Q: What does r2SCAN+rVV10 give for Cs2Sc2US6 (C2/m)?
A: The ΔH_f is -1.98 eV atom⁻¹.

Q: What does r2SCAN+U give for a random alloy of Ni0.875Mg0.125O (Fm-3m)?
A: The ΔH_f is -1.46 eV atom⁻¹.